Simulation summary

With DFT (r2SCAN), we obtain for the vanadium gallium germanide V2GaGe2 in Cmce a DOS(EF) of 0.53 per eV per atom.

With r²SCAN with HSE06 band edges, we obtain for Mg on Y's site in Y2ZnO4 in C2/m (site 4i at 0.11 0 0.45) a photoluminescence linewidth at 300 K for recombination of a conduction-band electron with the defect in charge state 0 of 0.76 eV.

Calculations on a (010)-oriented intermetallic Ag2Cu7Al3 surface in Imm2 (16.6 Å film) with HISS yield a calculated electronic band gap of 0.00 eV.

With r²SCAN+U+rVV10, we obtain for the manganese tin bromide MnSn5Br12 in C2/m a mh* (∥ layers) of 1.7 m₀, a valence band DOS mass of 4.0 m₀, an effective valence band density of states (300 K) of 2e+20 cm⁻³, a splitting between the top valence band and the next same-spin band of 0.00 eV and a separation of the valence-band edges of the two spin channels of 0.02 eV.

With r²SCAN+rVV10, we obtain for the fcc Cu(110)/cubic Mg3P2(110) interface a minimum interfacial distance of 2.33 Å and an interface dipole of 1.01 eV.

Calculations on stillwellite-type calcium borophosphate with DFT (r2SCAN) yield a calculated direct band gap of 6.22 eV.

Calculations on the O self-interstitial in lead titanium oxide in C2/c (in the growth that favours it most) with r²SCAN with HSE06 band edges (remark: further charges may be stable) yield a defect formation energy of the 0 charge state for EF at the valence band edge of 1.51 eV and a defect formation energy of the -2 charge state for EF at the valence band edge of 5.09 eV.

With PBE0, we obtain for ordered Rb0.5Na2.5As in Immm (-0.5% biaxial strain in the (010) plane) a calculated electronic band gap of 0.90 eV.

Calculations on CaCoO2 in P4/mmm (at 4 GPa) with AM05 yield a total magnetic moment per atom of 0.48 Bohr magnetons per atom.

With r²SCAN+U, we obtain for the yttrium iron tungsten oxide YFeW2O8 in P-1 (remark: without LO-TO splitting) a highest-frequency Γ mode without LO–TO splitting of 888 cm⁻¹.

With r²SCAN+rVV10, we obtain for amorphous Hf₀.₈₈Mg₀.₁₂O₁.₈₈ (remark: a learned potential made the glass) an electronic dielectric constant εel of 4.23 and a static dielectric constant (electronic + ionic) of 19.1.

Calculations on BaSrZnP2 in Cmc21 (at 600 K) with r²SCAN+rVV10 yield a third-order force as a percentage of the second-order force for classical thermal displacements of 26, a four-phonon scattering as a percentage of all scattering of heat-carrying phonons of 19 and a tunnelling contribution as a percentage of thermal conductivity of 22.

With r²SCAN+rVV10, we obtain for amorphous Ge34Sb15Te51 (remark: a learned potential made the glass; its conductivities tend to be high) a minimum thermal conductivity κ_min at 300 K from the Cahill model of 0.28 W m⁻¹ K⁻¹, a high-T Cahill-Watson-Pohl minimum thermal conductivity of 0.29 W m⁻¹ K⁻¹, a longitudinal wave velocity of 2.50 km/s and a transverse acoustic velocity of 1.36 km/s.

With DFT (r2SCAN), we obtain for intermetallic CaZn2Al2 in I4/mmm a free-carrier plasma frequency of 6.22 eV, a root-mean-square Fermi velocity of 9.21 ×10⁵ m/s, a bulk resistivity × electron mean free path of 12.0 ×10⁻¹⁶ Ω m², a lowest Drude plasma frequency of 5.88 eV, a Drude plasma energy (maximum over directions) of 6.39 eV and a ρλ product along the best axis of 11.6 ×10⁻¹⁶ Ω m².

With hybrid DFT (HSE06), we obtain for KZnInF6 in P-31c a calculated direct band gap of 6.80 eV and a calculated fundamental gap including spin–orbit effects of 6.76 eV.

With DFT (r2SCAN), we obtain for intermetallic Ca3ZnGa2 in P4/mmm a bulk modulus B of 40 GPa.

Calculations on P42/nmc ZrO2(101) on P-3m1 CaMg2As2(0001) with r²SCAN+rVV10 yield an ideal work of separation (W_sep) of 1.18 J/m², a minimum interfacial distance of 1.96 Å and an interface dipole of 0.401 eV.

With DFT (r2SCAN), we obtain for the manganese iron nitride Mn3FeN in Pm-3m an average QTAIM charge of Mn of 0.63 e, an average QTAIM charge of Fe of -0.24 e and an average QTAIM charge of N of -1.64 e.

Calculations on the (010) surface of Ni5O4(AsO4)2 in C2/m with DFT (r2SCAN) yield a work function Φ of 4.84 eV.

Calculations on the barium manganese zirconium telluride Ba2MnZrTe5 in Cmc21 with r²SCAN+rVV10 yield a bulk modulus B of 33 GPa.

With hybrid DFT (HSE06), we obtain for ordered Ba0.5Ca0.5MoO4 in I-4 a calculated Eg (direct) of 5.143 eV and a median photon energy of the optical transitions of 9.328 eV.

With DFT-PBEsol, we obtain for calcium monoaluminate in P21/m (+1.6% biaxial strain in the (001) plane, other dimensions held) a lowest ω_opt(Γ) (< 0 if imaginary) of 136.1 cm⁻¹.

Calculations on amorphous Ga29In29Sn29Zn13 oxide with r²SCAN+rVV10 (remark: a learned potential made the glass) yield a cv (harmonic, 500 K) of 0.475 J/(g K) and a cv (harmonic, 600 K) of 0.490 J/(g K).

With HSE06 + SOC, we obtain for CB electrons in sodium aluminum tetrafluoride in Cmcm a maximum S²σ/τ at 300 K of 3.2 ×10¹⁰ W/(m K² s), a maximum S²σ/τ at 600 K of 8.9 ×10¹⁰ W/(m K² s) and a maximum S²σ/τ at 900 K of 16 ×10¹⁰ W/(m K² s).

With DFT (r2SCAN), we obtain for BiCmO3 in C2/m a shortest Bi–O bond length of 2.18 Å and a minimum Cm–O interatomic distance of 2.38 Å.

With DFT (r2SCAN), we obtain for the titanium tungsten carbide Ti5WC6 in C2/m a main component Vzz of the EFG tensor at W of 0.80 ×10²¹ V/m² and an asymmetry parameter of the electric field gradient at W of 0.14.

With DFT (r2SCAN), we obtain for Mg3TaPt12 in P4/mmm a free-carrier plasma frequency of 3.99 eV, a root-mean-square Fermi velocity of 3.55 ×10⁵ m/s, a bulk resistivity × electron mean free path of 12.0 ×10⁻¹⁶ Ω m², a lowest Drude plasma frequency of 3.10 eV, a Drude plasma energy (maximum over directions) of 4.37 eV and a ρλ product along the best axis of 9.97 ×10⁻¹⁶ Ω m².

With DFT (r2SCAN), we obtain for intermetallic Sc8Zn in I4/mmm a V/N of 23.6 Å3/atom.

With DFT (r2SCAN), we obtain for cubic Laves phase PuNi2 an average QTAIM charge of Pu of 0.96 e and an average QTAIM charge of Ni of -0.48 e.

With DFT (r2SCAN), we obtain for BaGa2SiS6 in P1 (remark: signs depend on the cell's orientation) a piezoelectric modulus e21 of 0.07 C/m2, a piezoelectric modulus e22 of -0.24 C/m2, a piezoelectric modulus e23 of -0.15 C/m2, a piezoelectric modulus e24 of -0.11 C/m2, a piezoelectric modulus e25 of -0.12 C/m2 and a piezoelectric modulus e26 of -0.03 C/m2.

With DFT (r2SCAN), we obtain for the (110) face of manganese bismuth oxide MnBiO4 in I41/amd (10.2 Å film) a specific surface energy of 0.52 J/m².

Calculations on the strontium cobalt nitride SrCoN in Cmcm with DFT (r2SCAN) yield a calculated electronic band gap of 0.00 eV.